Computed values

We ran r2SCAN shifted to the HSE06 gap on Cd7P10 (Fdd2, #43) and found that its calculated blueshift of the absorption onset from the bandgap is 0.23 eV, its direct absorption edge (α = 10 μm⁻¹) is 2.41 eV, its α at 589 nm (direct transitions only) is 1.5 per μm and its ideal PCE at 0.5 μm absorber thickness (direct transitions only) is 20.5 %.

We ran r2SCAN+U on Ca6Co5O15 (C2, #5) and found that its shortest Co–O bond length is 1.83 Å and its shortest Ca–O bond length is 2.31 Å.

When Ni2V8O15 (C2/c, #15) is calculated with r2SCAN+U, the Ni 3d partial density of states at the Fermi level per eV per Ni atom is 0.024, the V 3d partial density of states at the Fermi level per eV per V atom is 0.32 and the O 2p partial density of states at the Fermi level per eV per O atom is 0.046.

When BaMg2Bi2 (Al2CaSi2 type, P-3m1) is measured, the density is 5.95 g/cm³ (X-ray density). When BaMg2Bi2 (I4/mmm, #139) is calculated with HSE06, the cell parameter a is 4.646 Å, the c is 15.03 Å, the mass per unit volume is 6.183 g cm⁻³, the average distance from each atom to its closest neighbor is 3.128 Å and the shortest nearest-neighbor distance is 2.958 Å.

We ran r2SCAN on Ce2RhN3 (Immm) and found that its λ_dip (reflectance) is 520 nm and its dip reflectivity R_dip is 31 %.

When Ca2Ag3F7 (Cmc21, #36) is calculated with r2SCAN, the E_above_hull is 74 meV per atom, the cohesive energy Ec is 4.20 eV per atom and the mass per unit volume is 4.89 g cm⁻³.

We ran r2SCAN on La4Ga (P-421c, #114) and found that its Bader partial charge averaged over La sites is 0.43 e and its Bader partial charge averaged over Ga sites is -1.72 e.

When gamma'-MoC (P63/mmc, #194) (at 4 GPa) is calculated with PET-OMat-S (machine-learned potential), the lowest optical phonon frequency at Γ (imaginary shown as negative) is 123.9 1/cm.

We ran PBEsol on SrRhF6 (R-3m, #166) and found that its calculated band gap is 0.00 eV.

When MgZrPtAu (F-43m, #216) is calculated with r2SCAN, the number of 4d electrons per zirconium atom in filled states is 3.2, the DOS-weighted average of E − EF over occupied Zr 4d states is -2.90 eV, the number of 5d electrons per platinum atom in filled states is 9.1, the DOS-weighted average of E − EF over occupied Pt 5d states is -3.50 eV, the number of 5d electrons per gold atom in filled states is 9.6 and the DOS-weighted average of E − EF over occupied Au 5d states is -5.38 eV.

We ran r2SCAN+U on SrPuO2Br (P21/m) and found that its modulus of the bromine nuclear quadrupole coupling e²Qq/h is 26.5 MHz and its frequency of the uppermost Br NQR line is 13.3 MHz.

We ran r2SCAN on V3Fe (P4/mmm) and found that its Bader partial charge averaged over V sites is 0.36 e and its Bader partial charge averaged over Fe sites is -1.09 e.

We ran r2SCAN+SOC on BaSbAs (Amm2, #38) (at 4.5 GPa) (remark: doubtful) and found that its density of states N(E) averaged over approximately EF ± 0.2 eV is 0.257 states/eV per atom.

When electrons as charge carriers in AgAl3As2Se2 (P-4m2, #115) is calculated with HSE06 + spin-orbit coupling, the S at carrier concentration 1e+18 cm⁻³ and T = 600 K is -417 μV K⁻¹, the S at carrier concentration 1e+19 cm⁻³ and T = 600 K is -243 μV K⁻¹ and the S at carrier concentration 1e+20 cm⁻³ and T = 600 K is -138 μV K⁻¹.

We ran PBEsol+DMFT on Fe6GaGe2 (P-62m) and found that its maximum long-time d-shell magnetic moment in the paramagnetic phase is 1.393 μ_B, its maximum instantaneous local moment of a d shell is 2.153 μ_B and its QP mass enhancement is 2.949.

We ran r2SCAN on Ti3Pt2Ga3 (P-62m, #189) and found that its DOS at the Fermi level is 0.40 per eV per atom.

When Sn2PtTe6 (P-3m1, #164) is calculated with r2SCAN+rVV10, the mean atomic volume is 29.7 Å^3/atom.

We ran r2SCAN on amorphous Si78Al22 oxynitride with 64% N (remark: a learned potential made the glass) and found that its static relative permittivity εr is 7.813.

When Zn2Si2AsP3 (C2) (at 300 K) is calculated with r2SCAN, the 50% quantile of the κL-weighted phonon frequency distribution for a 100 nm grain size is 77 1/cm and the 90% quantile of the κL-weighted phonon frequency distribution for a 100 nm grain size is 186 1/cm.

We ran r2SCAN+rVV10 on C7H5I2O2Re (C2/m, #12) and found that its modulus of the oxygen nuclear quadrupole coupling e²Qq/h is 0.377 MHz and its frequency of the uppermost O NQR line is 0.105 MHz.

We ran r2SCAN+rVV10 on C14H14N2S3 (P-1) and found that its number of 2p electrons per carbon atom in filled states is 2.8, its occupied C 2p band centre relative to the VBM is -5.10 eV, its number of 1s electrons per hydrogen atom in filled states is 0.7, its occupied H 1s band centre relative to the VBM is -6.11 eV, its number of 2p electrons per nitrogen atom in filled states is 3.3 and its occupied N 2p band centre relative to the VBM is -5.66 eV.

We ran r2SCAN on a neutral Sn-on-Pd antisite in Pt6PdSn (P4/mmm) (32-atom cell, from the pure elements) (remark: doubtful) and found that its defect formation energy is -1.06 eV.

When P63mc AlN(0001)A on P63/mmc WS2(0001) is calculated with r2SCAN+rVV10 with HSE06 band edges, the band offset VBM(AlN) − VBM(WS2) is -0.606 eV and the band offset CBM(AlN) − CBM(WS2) is 3.53 eV.

When BaLaAgO3 (P21/m, #11) is calculated with r2SCAN, the number of 4f electrons per lanthanum atom in filled states is 0.2, the occupied La 4f band centre relative to the VBM is -0.89 eV, the number of 2p electrons per oxygen atom in filled states is 5.0 and the occupied O 2p band centre relative to the VBM is -1.42 eV.